DFT results

r2SCAN predicts that CaYPd4Ga2 (space group P-6m2) has a B0 of 87 GPa.
r²SCAN+rVV10 predicts that Bi2Mg10Te7 (space group Imm2) has a B0 of 37 GPa.
PET-MAD-S 1.6 (machine-learned potential) predicts that BeZnSiGeAs4 (space group I-4) has a B0 of 71 GPa.
r²SCAN+rVV10 gives Sc7CI12 (space group R3) a B0 of 22 GPa.
r2SCAN gives Ni5GaS (space group P4/mmm) a B0 of 194 GPa.
r2SCAN predicts that Sc5TiN6 (space group C2/m) has a B0 of 227 GPa.
r²SCAN+U gives Zn2BeFeSi2O8 (space group R3) a B0 of 134 GPa.
r2SCAN gives Y8GeAs3Se4 (space group R-3m) a B0 of 79 GPa.
r2SCAN predicts that AgZn2GaO4 (space group I-42m) has a B0 of 136 GPa.
r2SCAN gives Th2GeN2 (space group I4/mmm) a B0 of 64 GPa.
r²SCAN+rVV10 predicts that CsVN2 (space group Fd-3m) has a B0 of 119 GPa.
r2SCAN predicts that ZrNbAs (space group Pnma) has a B0 of 166 GPa.
r2SCAN gives SrMgAu (space group P4/nmm) a B0 of 42 GPa.
vdW-DF gives La2AgMg (space group Amm2) (remark: doubtful: it relaxed to a cell whose proportions differ from the given one's by over 8%) a B0 of 34 GPa.
r2SCAN predicts that Ca2CuZn4Si3 (space group P-4m2) has a B0 of 80 GPa.
MACE-MPA-0 (machine-learned potential) gives LuAlB2O6 (space group R-3) a B0 of 177 GPa.
r2SCAN gives Sr6YGa(BO3)6 (space group R-3) a B0 of 91 GPa.
PET-MAD-S 1.6 (machine-learned potential) predicts that Nb6WMo5 (space group Immm) has a B0 of 150 GPa.
r²SCAN+D4 gives Ge2S (space group Cmcm) a B0 of 34 GPa.
In the lab, CaO (Fm-3m) shows a bulk modulus of 112 GPa (298 K, isothermal). PBEsol predicts that rock salt calcia (space group Fm-3m) has a B0 of 116 GPa.
PBEsol gives Al2B4As3Sb3 (space group P3m1) a B0 of 93 GPa.
r²SCAN+rVV10 predicts that Ta4H3 (space group I-43d) has a B0 of 221 GPa.
r2SCAN gives KMgP (space group P4/nmm) a B0 of 33 GPa.
r²SCAN+rVV10 predicts that InSbS (space group Cm) has a B0 of 35 GPa.